Simulation summary

Compound; Space group; Functional; Remark; Magnetic moment [μB per formula unit]
F₂Mn₂O₉Sn₄; No. 12; DFT-r2SCAN; another spin order may be lower; 10.00
MnNiGe; P63/mmc; DFT-r2SCAN; other calculations of this phase find no net moment; 3.87
Mo₂Ni₆P₃; No. 59; DFT-r2SCAN; -; 0.00
B₂BeC₂; No. 59; DFT-HSE06; -; 0.00
GdO₆OsSr₂; No. 12; DFT-r2SCAN; -; 0.00
Ba₆GaZn₂; No. 69; optB86b-vdW; -; 0.00
BaOs₆Sb₂Sc₆SrTi₂; No. 99; DFT-r2SCAN; -; 0.00
FeNi; No. 187; DFT (LDA); -; 2.90
Ac₆BiO₁₂; No. 148; DFT-r2SCAN; -; 1.00
LiBaPuBr6; P-31c; r2SCAN+U; -; 5.00
Mn3ZnN; Pm-3m; DFT (LDA); not the ground state; 3.95
MnPdPt2; P4/mmm; DFT-r2SCAN; -; 4.77
Mg2NiZnGeSi; Pmm2; DFT-r2SCAN; -; 0.00
CuO₁₂Pu₃Rb₂; No. 2; DFT-r2SCAN; -; 1.00
Co₄Ru; No. 87; DFT (LDA); another spin order may be lower; 3.51
Bi₂SrV; No. 139; DFT-r2SCAN; another spin order may be lower; 3.00
Al₂GeTi; No. 51; DFT-r2SCAN; -; 0.00
Br₂O₂Sr₂Zn; No. 164; HSEsol; -; 0.00
Sr5Fe2O9; I4/mmm; DFT-r2SCAN; the magnetic order is undecided; 7.83
BaCaFeO₆Sr; No. 119; DFT-HSE06; another spin order may be lower; 4.0
Br₂OV; No. 71; r2SCAN+rVV10; other calculations of this phase find no net moment; 1.0
CoInRuTa; No. 216; DFT-r2SCAN; -; 0.00
Hf4Os7Ge6; Im-3m; DFT-r2SCAN; -; 0.00
NaCl-type NpSb; -; PBEsol+D3(BJ)-ATM; -; 3.93
KDP-type AsH₆NO₄; -; DFT-r2SCAN; -; 0.00
Ge₂S₃; No. 148; r2SCAN+rVV10; -; 0.00
L12 MnZn3; Pm-3m; DFT-PBE; not the ground state; 2.59
FeSi; No. 191; DFT (LDA); other calculations of this phase find no net moment; 1.10
η-carbide CCo₂W₄; -; DFT-r2SCAN; -; 1.86
AlH₄K; No. 125; DFT-HSE06; -; 0.00
GePd₂SiTh; No. 107; r2SCAN+rVV10; -; 0.00
F₆MoZn; No. 148; DFT-PBEsol; -; 2.0